Calculated properties

When ZnFeF$_4$ (Cmmm) (start: r²SCAN+U) is calculated with spin-polarised G0W0 from r2SCAN+U (with r2SCAN+U's spin-orbit coupling added), the energy of the lowest empty d state above the CBM (G0W0 on r2SCAN+U, with SOC) is 2.23 eV.